Calculated properties

Q: What does PET-OMat-S (machine-learned potential) give for tetragonal Ta-Co compound Ta2Co in I4/mcm?
A: The unit cell volume is 186.5 Å³ and the number of atoms in the cell is 12.

Task: estimate the DFT-r2SCAN result for tetragonal potassium beryllium titanium oxide (K2BeTiO4) in I-4.
Answer: unit cell volume (16 atoms) 224.5 Å³

Q: What does PET-OMat-S (machine-learned potential) give for tetragonal NbO2 (niobium dioxide) in I41/a?
A: The unit cell volume is 589.1 Å³ and the number of formula units Z is 16.

Task: estimate the r2SCAN+D4 result for cubic AgBC4As4 in P-43m.
Answer: unit cell volume 302.4 Å³, number of formula units Z 1 and volume per atom 30.24 Å³